Within r²SCAN, PtAu3 (P-6m2, no. 187) is found to have a cell volume V (Z = 1) of 67.71 Å³ and a volume per atom of 16.93 Å³. SrIn2O4 (Ama2) was studied in PBEsol, where its cell volume V equals 485.1 Å³ and its number of formula units Z equals 4. La2AlI3 (P-3m1, no. 164) was studied in PBEsol, where its cell volume V equals 438.4 Å³ and its number of formula units Z equals 2. ordered InSb0.5As0.5 (Pmc2_1, no. 26) was studied in HSE06+D3, where its cell volume V equals 241.9 Å³ and its number of atoms in the cell equals 8. Al2BN3 (P6_3mc, no. 186) was studied in PBEsol, where its cell volume V (12 atoms) equals 108.0 Å³ and its volume per atom equals 9.001 Å³. MgGeAs2 (I-42d) was studied in PBE+D3(BJ), where its cell volume V equals 396.9 Å³ and its number of atoms in the cell equals 16. NbSTe (Imma) was studied in PBEsol, where its cell volume V equals 261.4 Å³, its number of formula units Z equals 4 and its volume per atom equals 21.79 Å³. Cs5SiBiAs2 (P21/m) was studied in r²SCAN, where its cell volume V equals 777.8 Å³, its number of atoms in the cell equals 18 and its volume per atom equals 43.21 Å³. SnGe (I-4m2) was studied in MACE-MPA-0 (machine-learned potential), where its cell volume V equals 94.80 Å³, its number of formula units Z equals 2 and its volume per atom equals 23.70 Å³. Within r²SCAN, Cu4MnTe4 (I-42m, no. 121) is found to have a cell volume V (Z = 2) of 421.0 Å³. Rb2Sr(SeO3)2 (R-3m) was studied in r2SCAN+rVV10, where its cell volume V (hexagonal axes) equals 809.8 Å³, its number of formula units Z equals 3 and its volume per atom equals 24.54 Å³. Hg3ZnTe4 (Pc) was studied in Stillinger-Weber (force field), where its cell volume V (16 atoms) equals 516.6 Å³ and its volume per atom equals 32.29 Å³. Within r²SCAN, ZrGe2O6 (P-31m, no. 162) is found to have a cell volume V of 94.05 Å³, a number of atoms in the cell of 9 and a volume per atom of 10.45 Å³. NbZr3O8 (I4/mmm) was studied in SevenNet-l3i5 (machine-learned potential), where its cell volume V (24 atoms) equals 270.1 Å³ and its volume per atom equals 11.26 Å³. Within r2SCAN+D3(BJ)-ATM, lutetium tantalate (P2/c, no. 13) is found to have a cell volume V of 141.7 Å³ and a number of formula units Z of 2. Within PET-OMAD-S (machine-learned potential), InAlBN3 (P3m1, no. 156) is found to have a cell volume V (6 atoms) of 62.87 Å³. Within SevenNet-0+D3(BJ) (machine-learned potential), PbSn3O4 (Amm2, no. 38) is found to have a cell volume V of 288.5 Å³ and a number of formula units Z of 2. NaSc(HPO4)2 (Cc, no. 9) was studied in r²SCAN, where its cell volume V (112 atoms) equals 1298 Å³. MnFeCl6 (P1, no. 1) was studied in r2SCAN+U+rVV10, where its cell volume V equals 185.7 Å³, its number of atoms in the cell equals 8 and its volume per atom equals 23.21 Å³. Within r²SCAN, Li3Be2As2Cl (I4/mmm, no. 139) is found to have a cell volume V of 244.3 Å³ and a number of atoms in the cell of 16. Within r²SCAN, BaCu2S2 (I4/mmm, no. 139) is found to have a cell volume V (10 atoms) of 190.9 Å³. Within r2SCAN+rVV10, CdHg3S2Te2 (R3m) is found to have a cell volume V (hexagonal axes) of 718.8 Å³, a number of formula units Z of 3 and a volume per atom of 29.95 Å³. BaCu8P4 (I4/m, no. 87) was studied in r²SCAN, where its cell volume V equals 394.7 Å³ and its number of formula units Z equals 2. Within r²SCAN, La6Pd3PtGe4 (C2, no. 5) is found to have a cell volume V of 713.8 Å³, a number of atoms in the cell of 28 and a volume per atom of 25.49 Å³. Within LDA, Ir2NiCuAl4 (Cmmm, no. 65) is found to have a cell volume V (16 atoms) of 200.7 Å³ and a volume per atom of 12.55 Å³. Within PBEsol, Cd3Pb3Se2Te4 (Cm, no. 8) is found to have a cell volume V of 763.0 Å³ and a number of atoms in the cell of 24. Within r²SCAN, AgScSe2 (R-3m, no. 166) is found to have a cell volume V (hexagonal axes) of 316.6 Å³, a number of atoms in the cell of 12 and a volume per atom of 26.38 Å³. MgPt5Zn4 (P4/mmm, no. 123) was studied in r²SCAN, where its cell volume V equals 144.0 Å³, its number of formula units Z equals 1 and its volume per atom equals 14.40 Å³. Within PBE+U, beta-dimolybdenum nitride is found to have a cell volume V (Z = 4) of 172.2 Å³. Within r2SCAN+rVV10, avicennite (thallium(III) oxide) is found to have a cell volume V (80 atoms) of 1179 Å³. Within SevenNet-0 (machine-learned potential), Pb2Ti2P3F3 (Pmmm, no. 47) is found to have a cell volume V of 176.0 Å³ and a number of atoms in the cell of 10. Within PBE, CoAu2Ag (I4/mmm) is found to have a cell volume V (16 atoms) of 263.4 Å³ and a volume per atom of 16.46 Å³.